First-principles data

Calculations on monoclinic Al8Sb2Te9 in P2_1, no. 4 with r2SCAN yield a volume of the unit cell of 1211 Å³ and a number of formula units Z of 2.
Calculations on orthorhombic In2TeMoO8 in Cmmm, no. 65 with r2SCAN yield a volume of the unit cell (24 atoms) of 295.0 Å³ and a volume per atom of 12.29 Å³.
Calculations on tetragonal Sc3PtC in P4/mmm, no. 123 with r2SCAN yield a volume of the unit cell (5 atoms) of 84.75 Å³.
With BEEF-vdW, we obtain for orthorhombic FrNiH in Cmcm, no. 63 a volume of the unit cell of 316.5 Å³ and a number of formula units Z of 4.
With PBEsol, we obtain for orthorhombic Mg2AuAl in Fmmm, no. 69 (remark: doubtful: it relaxed to a cell whose proportions differ from the given one's by over 8%) a volume of the unit cell of 282.9 Å³ and a number of formula units Z of 4.
With r2SCAN, we obtain for triclinic Ca5Mo2N7 in P-1, no. 2 a volume of the unit cell (28 atoms) of 438.5 Å³.
Calculations on tetragonal LaN2 in I4/mmm, no. 139 with r2SCAN+D4 yield a volume of the unit cell of 85.99 Å³ and a number of formula units Z of 2.
With r2SCAN, we obtain for cubic Ca6Nb21C26 in Fm-3m, no. 225 a volume of the unit cell (Z = 4) of 2559 Å³.
Calculations on chalcopyrite CuBSe2 with r2SCAN yield a volume of the unit cell (Z = 4) of 270.2 Å³.
With HSE06, we obtain for tetragonal OsCuAl in P4/nmm, no. 129 a volume of the unit cell (6 atoms) of 79.31 Å³ and a volume per atom of 13.22 Å³.
With SevenNet-0+D3(BJ) (machine-learned potential), we obtain for orthorhombic zinc tin phosphide (ZnSnP2) in Pmn2_1, no. 31 a volume of the unit cell of 179.8 Å³ and a number of atoms in the cell of 8.
With MACE-MPA-0 (machine-learned potential), we obtain for In2Ga3Sb3As2 in R3m a volume of the unit cell (hexagonal axes, 30 atoms) of 896.9 Å³ and a volume per atom of 29.90 Å³.
Calculations on monoclinic In6CN2 in C2/m, no. 12 with r2SCAN yield a volume of the unit cell (Z = 2) of 311.6 Å³.
Calculations on orthorhombic Hf2ZrWN4 in Cmmm, no. 65 with PET-OMat-S (machine-learned potential) yield a volume of the unit cell (Z = 2) of 181.8 Å³.
With PET-OMat-S (machine-learned potential), we obtain for monoclinic ordered Ga0.5Al0.5B2As3 in Cm, no. 8 a volume of the unit cell (24 atoms) of 405.4 Å³.
Calculations on KWBr6 in Cm with r2SCAN yield a volume of the unit cell of 563.5 Å³ and a number of atoms in the cell of 16.
With r2SCAN, we obtain for hexagonal Sc3Ir2In3 in P-62m, no. 189 a volume of the unit cell (8 atoms) of 157.8 Å³ and a volume per atom of 19.73 Å³.
With rSCAN, we obtain for orthorhombic CrNi2 in Fmmm, no. 69 (remark: doubtful) a volume of the unit cell of 133.5 Å³ and a number of formula units Z of 4.
Calculations on TaNbSe5 in Pmn21 with MACE-MPA-0+D3(BJ) (machine-learned potential) yield a volume of the unit cell of 438.7 Å³ and a number of formula units Z of 2.
Calculations on Fe5Ir7 in Cmmm with r2SCAN yield a volume of the unit cell (24 atoms) of 321.4 Å³.
With r2SCAN+rVV10, we obtain for Sr2RhBiN in P4/mmm a volume of the unit cell of 121.3 Å³ and a number of formula units Z of 1.
Calculations on hexagonal CoNiSSe in P-6m2, no. 187 with MACE-MPA-0 (machine-learned potential) yield a volume of the unit cell (16 atoms) of 226.3 Å³.
Calculations on tetragonal ordered SnPbSe1.5Te0.5 in P4/mmm, no. 123 with PET-OMAD-S (machine-learned potential) yield a volume of the unit cell of 230.7 Å³, a number of atoms in the cell of 8 and a volume per atom of 28.84 Å³.
With HISS+SOC, we obtain for tetragonal GeSeS in P4/mbm, no. 127 a volume of the unit cell (Z = 4) of 248.2 Å³ and a volume per atom of 20.68 Å³.
With r2SCAN, we obtain for rhombohedral LaLuAl2O6 in R32, no. 155 a volume of the unit cell (hexagonal axes, Z = 3) of 313.2 Å³.
With r2SCAN+rVV10, we obtain for rhombohedral KPb2InBr6 in R3, no. 146 a volume of the unit cell (hexagonal axes, 30 atoms) of 1113 Å³.
Calculations on Mn2FeCoO4 in I-4 with PBEsol (remark: not the ground state) yield a volume of the unit cell of 186.3 Å³ and a number of atoms in the cell of 16.
With MACE-MPA-0 (machine-learned potential), we obtain for trigonal InGaAlAs3 in P3m1, no. 156 a volume of the unit cell of 152.5 Å³ and a number of formula units Z of 1.
With r2SCAN, we obtain for Hf2Ni in I4/mcm a volume of the unit cell (12 atoms) of 212.7 Å³.
With LDA, we obtain for cubic NiRhPdGa in F-43m, no. 216 a volume of the unit cell (16 atoms) of 202.7 Å³ and a volume per atom of 12.67 Å³.
Calculations on rhombohedral Hf4VC5 in R-3m, no. 166 with PET-OMAD-S (machine-learned potential) yield a volume of the unit cell (hexagonal axes) of 344.6 Å³ and a number of formula units Z of 3.
With rVV10, we obtain for BiSeBr in P3m1 a volume of the unit cell (Z = 1) of 96.48 Å³.